Calculated properties

| crystal | space group | method | L* value | CIELAB a* (+ red, − green) | CIE 1976 b* coordinate | C* value in CIELAB color space |
|---|---|---|---|---|---|---|
| RhPtZn | Cm | r²SCAN | 85 | 0.00 | 5 | 5 |